Simulation summary

Task: estimate the r2SCAN result for Ta2NbN [P4/nmm].
Answer: unit-cell volume (Z = 2) 115.3 Å³

Q: What does HSE12 give for Ni6Au2SnPb11 [Pm]?
A: The unit-cell volume is 440.0 Å³ and the number of formula units Z is 1.

Task: estimate the r²SCAN+rVV10 result for BaSnS2 [C2/c].
Answer: unit-cell volume (16 atoms) 463.8 Å³

Q: What does r2SCAN give for Th3Ga2S2 [R-3m]?
A: The unit-cell volume (hexagonal axes) is 966.0 Å³ and the number of atoms in the cell is 42.

Task: estimate the PBE result for ordered Na0.8Li0.2F [I4/mmm].
Answer: unit-cell volume 244.4 Å³, number of atoms in the cell 20 and volume per atom 12.22 Å³

Q: What does r2SCAN give for ErZr3Ir2 [Pmc21]?
A: The unit-cell volume is 253.7 Å³ and the number of atoms in the cell is 12.

Task: estimate the PBEsol result for ordered InP0.5As0.5 [F-43m].
Answer: unit-cell volume 1704 Å³, number of atoms in the cell 64 and volume per atom 26.63 Å³

Q: What does PBE give for vacancy-ordered double perovskite Rb2PbCl6 [Fm-3m]?
A: The unit-cell volume is 1180 Å³ and the number of atoms in the cell is 36.

Task: estimate the SevenNet-0 (machine-learned potential) result for ZnGaAlSO3 [P1].
Answer: unit-cell volume (Z = 1) 103.7 Å³

Task: estimate the r²SCAN+U result for Tl2SrNpF8 [Pmmm].
Answer: unit-cell volume (12 atoms) 215.2 Å³ and volume per atom 17.93 Å³

Q: What does PET-MAD-S 1.6 (machine-learned potential) give for Al3Ga2P4As [R3m]?
A: The unit-cell volume (hexagonal axes) is 626.6 Å³ and the number of formula units Z is 3.

Q: What does PET-MAD-S 1.6 (machine-learned potential) give for WGeO4 [Cmmm]?
A: The unit-cell volume (12 atoms) is 122.4 Å³ and the volume per atom is 10.20 Å³.

Task: estimate the LDA result for CdCl2 [Fm-3m].
Answer: unit-cell volume (Z = 4) 257.1 Å³

Q: What does r²SCAN+U give for Li8MnO6 [R-3]?
A: The unit-cell volume (hexagonal axes, 45 atoms) is 356.8 Å³.

Q: What does PBEsol give for Lu2CN2O2 [P63/mmc]?
A: The unit-cell volume (14 atoms) is 181.9 Å³.

Q: What does HSE06 give for RbBa2CuC6 [P-6m2]?
A: The unit-cell volume (10 atoms) is 301.0 Å³.

Task: estimate the PBE result for Cu3Au-type AuAg3.
Answer: unit-cell volume 71.17 Å³, number of formula units Z 1 and volume per atom 17.79 Å³

Task: estimate the PBEsol result for CuHg2AlS4 [I-4].
Answer: unit-cell volume 342.7 Å³ and number of formula units Z 2

Task: estimate the GFN1-xTB (tight binding) result for InGaN2 [P3m1].
Answer: unit-cell volume 59.93 Å³, number of formula units Z 1 and volume per atom 14.98 Å³

Task: estimate the PBE result for HfTa3O8 [R-3].
Answer: unit-cell volume (hexagonal axes) 393.4 Å³, number of atoms in the cell 36 and volume per atom 10.93 Å³

Q: What does r²SCAN+rVV10 give for Tl2SrNb2O7 [C2/m]?
A: The unit-cell volume is 356.6 Å³, the number of atoms in the cell is 24 and the volume per atom is 14.86 Å³.

Task: estimate the r²SCAN+rVV10 result for In2Al4As6H [P1].
Answer: unit-cell volume (Z = 1) 290.4 Å³ and volume per atom 22.34 Å³

Task: estimate the r2SCAN result for Sr2ZnBiN [P4/mmm].
Answer: unit-cell volume (Z = 1) 121.0 Å³

Task: estimate the SOGGA11 result for Ba2Al3GaO8 [P3].
Answer: unit-cell volume 224.6 Å³, number of atoms in the cell 14 and volume per atom 16.04 Å³

Task: estimate the r2SCAN result for TiNb4B6 [Cmmm].
Answer: unit-cell volume (Z = 2) 234.1 Å³ and volume per atom 10.64 Å³

Q: What does PBEsol give for AlRuNi2C [P4/mmm]?
A: The unit-cell volume (Z = 1) is 55.49 Å³ and the volume per atom is 11.10 Å³.

Q: What does r2SCAN give for Li3MgNi4O8 [R-3m]?
A: The unit-cell volume (hexagonal axes, 48 atoms) is 410.9 Å³ and the volume per atom is 8.560 Å³.

Task: estimate the GFN1-xTB (tight binding) result for Sn2Si [Imma].
Answer: unit-cell volume 351.2 Å³ and number of atoms in the cell 12

Task: estimate the PET-OMAD-S (machine-learned potential) result for NaCu2LaAs2 [P-3m1].
Answer: unit-cell volume 120.6 Å³, number of atoms in the cell 6 and volume per atom 20.09 Å³

Task: estimate the HSE06 result for MnHfF6 [R-3] (remark: doubtful).
Answer: unit-cell volume (hexagonal axes, 24 atoms) 420.2 Å³

Q: What does r2SCAN give for LuFeCo2 [R-3m]?
A: The unit-cell volume (hexagonal axes) is 514.1 Å³ and the number of atoms in the cell is 36.

Q: What does TM give for Ba2Sb2O7 [Imma]?
A: The unit-cell volume (Z = 4) is 653.1 Å³.